When RuOF3 [P2_12_12_1] (for T = 600 K) is calculated with r2SCAN, the lattice thermal conductivity κ_L of an individual 100 nm crystallite along the a axis is 1.3 W/m-K, the phonon thermal conductivity in the b direction inside one 100 nm grain is 2.5 W/m-K and the κ_L along c in a single 100 nm grain is 1.5 W/m-K.
We ran r2SCAN on HfTeO5 [C2/c] (for T = 300 K) and found that its lattice thermal conductivity κ_L of an individual 100 nm crystallite along the a axis is 12 W/m-K, its phonon thermal conductivity in the b direction inside one 100 nm grain is 5.7 W/m-K and its κ_L along c in a single 100 nm grain is 5.7 W/m-K.